Calculations on In3ScNa4Si8O24 (C2) with r²SCAN yield an E_hull of 0.0 meV per atom, a cohesive energy of the solid of 5.79 eV atom⁻¹ and a ρ of 3.91 g/cm³.
With r²SCAN+rVV10, we obtain for Ca(BF4)2 (C2/m) an E_hull of 53 meV per atom, a cohesive energy of the solid of 5.43 eV atom⁻¹ and a ρ of 2.99 g/cm³.